First-principles data

## SnGe2STe2 [P-3m1]
GGA-PBEsol results
unit cell volume: 149.3 Å³
number of formula units Z: 1

## TaWN2 [P-6m2]
r²SCAN results
unit cell volume: 41.88 Å³
number of atoms in the cell: 4

## Bi2Se [P-3m1]
PET-OMat-S+D3(BJ) (machine-learned potential) results
unit cell volume: 279.6 Å³
number of atoms in the cell: 9

## AlGa2BP4 [P-42m]
PET-OMAD-S+D3(BJ) (machine-learned potential) results
unit cell volume: 138.4 Å³
number of atoms in the cell: 8
volume per atom: 17.30 Å³

## Cu3Se2 [R32]
r2SCAN+SOC results
unit cell volume (hexagonal axes, Z = 3): 252.1 Å³

## Al15BC8S8 [C2]
r2SCANh results
unit cell volume (64 atoms): 956.8 Å³
volume per atom: 14.95 Å³

## Ta6AuIn [F4_132]
r²SCAN results
unit cell volume (64 atoms): 1158 Å³
volume per atom: 18.09 Å³

## Ti2PtNiGe2 [R3m]
r²SCAN results
unit cell volume (hexagonal axes): 292.0 Å³
number of atoms in the cell: 18
volume per atom: 16.22 Å³

## Na2AgAuTe2 [P-6m2]
HSE results
unit cell volume: 161.8 Å³
number of atoms in the cell: 6

## Ga2AlAs2Sb [P3m1]
HSE results
unit cell volume: 298.6 Å³
number of atoms in the cell: 12
volume per atom: 24.88 Å³

## RbAuSe [Pmma]
r²SCAN results
unit cell volume: 208.7 Å³
number of formula units Z: 2

## Sc6Ni5Ir [Cmmm]
r²SCAN results
unit cell volume: 379.0 Å³
number of atoms in the cell: 24
volume per atom: 15.79 Å³

## Ac3GeTe2 [I4/mmm]
r2SCAN+rVV10 results
unit cell volume (Z = 2): 439.1 Å³

## Pu2Br3F2 [C2/m]
r2SCAN+rVV10 results
unit cell volume (Z = 2): 355.6 Å³

## PbGeO4 [P-42_1m]
r2SCAN+rVV10 results
unit cell volume: 137.1 Å³
number of atoms in the cell: 12
volume per atom: 11.42 Å³

## In2O [Pn-3m]
r2SCAN+D4 results
unit cell volume (6 atoms): 126.1 Å³
volume per atom: 21.02 Å³

## PbI2 [P63/mmc]
r2SCAN+rVV10 results
unit cell volume: 249.3 Å³
number of atoms in the cell: 6

## LiLa2Pt4Ge3 [P-4m2]
r²SCAN results
unit cell volume (Z = 1): 191.5 Å³

## MgNb5O8 [P4/m]
r²SCAN results
unit cell volume (Z = 1): 172.9 Å³

## AlTe [P6_3/mmc]
HSE results
unit cell volume (Z = 4): 271.1 Å³
volume per atom: 33.89 Å³

## PdAuIn [I4mm]
r²SCAN results
unit cell volume: 106.3 Å³
number of atoms in the cell: 6
volume per atom: 17.72 Å³

## YAl(BO3)2 [R-3]
DFT-LDA results
unit cell volume (hexagonal axes, Z = 3): 282.6 Å³
volume per atom: 9.420 Å³

## IrCo6Ti5 [Cmmm]
r²SCAN results
unit cell volume (Z = 2): 303.4 Å³

## Cr3Mn2Cu2Al3Si8 [P4/mmm]
r²SCAN results
unit cell volume (18 atoms): 213.5 Å³
volume per atom: 11.86 Å³